DFT results

[r2SCAN] Bi2O11Sr6 in P1, no. 1 (remark: signs depend on the cell's orientation): lattice contribution to the linear electro-optic coefficient r31 = 0.67 pm/V, lattice contribution to the linear electro-optic coefficient r43 = 0.38 pm/V, lattice contribution to the linear electro-optic coefficient r32 = 0.32 pm/V, lattice contribution to the linear electro-optic coefficient r41 = -0.48 pm/V, lattice contribution to the linear electro-optic coefficient r63 = -0.25 pm/V, lattice contribution to the linear electro-optic coefficient r22 = -0.32 pm/V